DFT results

Q: What does PBE give for lead(II) iodide (space group Cmce)?
A: The unit cell volume is 606.6 Å³ and the number of formula units Z is 4.

Task: estimate the PBEsol result for H4Li4Rh (space group I4/m).
Answer: unit cell volume (Z = 2) 155.9 Å³

Q: What does PET-OMat-S (machine-learned potential) give for AgAlNiZr (space group P-3m1)?
A: The unit cell volume is 134.2 Å³ and the number of formula units Z is 2.

Task: estimate the r2SCAN result for Ba3Ga2O8Sc (space group C2/m).
Answer: unit cell volume (Z = 2) 434.0 Å³

Task: estimate the PBEsol result for BeHg2PbS4 (space group P-42m).
Answer: unit cell volume 190.5 Å³ and number of atoms in the cell 8

Task: estimate the PBE result for Cl3K2Na (space group I4/mmm).
Answer: unit cell volume 351.7 Å³ and number of atoms in the cell 12

Task: estimate the r2SCAN result for ordered Ta1.5Nb1.5W2Mo2 (space group Cmmm).
Answer: unit cell volume (28 atoms) 465.0 Å³

Q: What does PBEsol give for ordered AlP0.75As0.25 (space group Amm2)?
A: The unit cell volume (16 atoms) is 337.8 Å³.

Task: estimate the r2SCAN result for Sc7Cl12 (space group R3).
Answer: unit cell volume (hexagonal axes) 1309 Å³ and number of atoms in the cell 57

Q: What does r2SCAN give for IrNb2Ti8 (space group C2/m)?
A: The unit cell volume (22 atoms) is 370.9 Å³.

Q: What does PET-MAD-S 1.6 (machine-learned potential) give for AuBiK2 (space group F-43m)?
A: The unit cell volume (Z = 4) is 461.5 Å³ and the volume per atom is 28.84 Å³.

Q: What does PBEsol give for AsLaZr (space group P4/nmm)?
A: The unit cell volume (Z = 2) is 143.6 Å³.